DFT results

CsAsO3 (Cmc21) by r²SCAN → crystallographic density D$_{x}$ 3.89 g/cm3, signed distance to the hull of all other phases (positive above) 7 meV per atom, cohesive energy (E$_{coh}$) 4.08 eV per atom